First-principles data

Q: What does r2SCAN+rVV10 give for C₂₂H₂₆F₄I₂N₄O₂ [No. 2]?
A: The C–I nearest-neighbor distance is 2.19 Å.

Task: estimate the DFT (r2SCAN) result for CuGaCl₄ [No. 33].
Answer: Ga–Cl nearest-neighbor distance 2.19 Å and Cu–Cl nearest-neighbor distance 2.31 Å

Q: What does r2SCAN+rVV10 give for C₉H₉BN₆O₃ [No. 176]?
A: The H–O nearest-neighbor distance is 0.99 Å, the C–H nearest-neighbor distance is 1.08 Å, the C–N nearest-neighbor distance is 1.30 Å and the B–O nearest-neighbor distance is 1.37 Å.

Task: estimate the r2SCAN+rVV10 result for MnInAlSe₄ [No. 82].
Answer: Al–Se nearest-neighbor distance 2.40 Å, Mn–Se nearest-neighbor distance 2.53 Å and In–Se nearest-neighbor distance 2.60 Å

Q: What does DFT (r2SCAN) give for BiSc₄N₃ [No. 194]?
A: The Sc–N nearest-neighbor distance is 2.17 Å and the Bi–Sc nearest-neighbor distance is 3.11 Å.

Task: estimate the DFT (r2SCAN) result for Zr₆Ru₅Cu [No. 71].
Answer: Zr–Cu nearest-neighbor distance 2.82 Å and Zr–Ru nearest-neighbor distance 2.82 Å

Task: estimate the DFT (r2SCAN) result for SrCa4Mg2 [Cmmm].
Answer: nearest-neighbour spacing d(Mg–Mg) 3.07 Å, Ca–Mg nearest-neighbor distance 3.52 Å and Sr–Mg nearest-neighbor distance 3.94 Å

Task: estimate the DFT (r2SCAN) result for HfNbGa₂ [No. 38].
Answer: nearest-neighbour spacing d(Ga–Ga) 2.47 Å, Hf–Ga nearest-neighbor distance 2.68 Å and Nb–Ga nearest-neighbor distance 2.73 Å